{"formula": "amorphous Al2O3-SrO (46.2 mol% SrO, balance Al2O3)", "xc": "r2SCAN+rVV10", "remark": "a learned potential made the glass; this method failed its lab check; its conductivities tend to be low", "AF thermal conductivity at 100 K [W/m·K]": 0.425, "AF thermal conductivity at 150 K [W/m·K]": 0.610, "AF thermal conductivity at 200 K [W/m·K]": 0.743, "AF thermal conductivity at 250 K [W/m·K]": 0.838, "AF thermal conductivity at 400 K [W/m·K]": 0.997, "AF thermal conductivity at 500 K [W/m·K]": 1.05}
{"formula": "amorphous Nb36Ti36Ta28 oxide", "xc": "r2SCAN+rVV10", "remark": "a learned potential made the glass; this method failed its lab check; its conductivities tend to be low", "AF thermal conductivity at 100 K [W/m·K]": 0.399, "AF thermal conductivity at 150 K [W/m·K]": 0.553, "AF thermal conductivity at 200 K [W/m·K]": 0.663, "AF thermal conductivity at 250 K [W/m·K]": 0.742, "AF thermal conductivity at 400 K [W/m·K]": 0.876, "AF thermal conductivity at 500 K [W/m·K]": 0.920}
{"formula": "amorphous C71Si29 at 2.052 g/cm³", "xc": "r2SCAN+rVV10", "remark": "a learned potential made the glass; this method failed its lab check; its conductivities tend to be low", "AF thermal conductivity at 100 K [W/m·K]": 0.393, "AF thermal conductivity at 150 K [W/m·K]": 0.604, "AF thermal conductivity at 200 K [W/m·K]": 0.758, "AF thermal conductivity at 250 K [W/m·K]": 0.867, "AF thermal conductivity at 400 K [W/m·K]": 1.05, "AF thermal conductivity at 500 K [W/m·K]": 1.11}